r2SCAN+rVV10 run on PdTl3I [Pm-3m, #221] finished: formation energy with respect to competing phases = 35 meV/atom, density of states at the Fermi level = 0.20 per eV per atom
PBE run on LaPtGeH [I4_1md, #109] finished: E_form = -0.82 eV per atom
r2SCAN+rVV10 run on SrSbS2Cl [Pnma, #62] finished: theoretical density = 3.92 g/cm^3, cohesive energy E_c = 3.96 eV per atom
r2SCAN run on Ca5Pt3Au2 [Cmcm, #63] finished: theoretical density = 8.25 g/cm^3, formation energy with respect to competing phases = 1 meV/atom, cohesive energy E_c = 4.37 eV per atom, density of states at the Fermi level = 0.33 per eV per atom
r2SCAN, from the optical spectrum run on LiNiAs [R-3m, #166] finished: free-carrier plasma energy = 4.77 eV
PBE run on Y2Ir3Si5 [Ibam, #72] finished: theoretical density = 8.88 g/cm^3, formation energy with respect to competing phases = -37 meV/atom, cohesive energy E_c = 6.30 eV per atom, density of states at the Fermi level = 0.37 per eV per atom
optB86b-vdW run on alpha-Zr [P63/mmc] finished: minimum optical phonon frequency ω_min at the Γ point (imaginary modes negative) = 71.92 cm^-1
PBE run on Nb4C2Te3 [P-6m2, #187] finished: E_form = -0.43 eV per atom
r2SCAN run on NaCu2VSe4 [P-42m, #111] finished: atomic volume = 27.5 Å³/atom
r2SCAN+rVV10 run on Ba3LaP3 [R3c, #161] finished: theoretical density = 4.90 g/cm^3, formation energy with respect to competing phases = -17 meV/atom, cohesive energy E_c = 4.51 eV per atom
r2SCAN+rVV10 run on Ba(OH)2·H2O [Pm, #6] finished: theoretical density = 4.19 g/cm^3, cohesive energy E_c = 4.13 eV per atom; vs experiment: Ba(OH)2(H2O) (phase not stated): density = 3.743 g/cm³ (powder, relative density)
r2SCAN+rVV10 run on TlLuSe2 [R-3m, #166] finished: theoretical density = 8.06 g/cm^3, formation energy with respect to competing phases = 16 meV/atom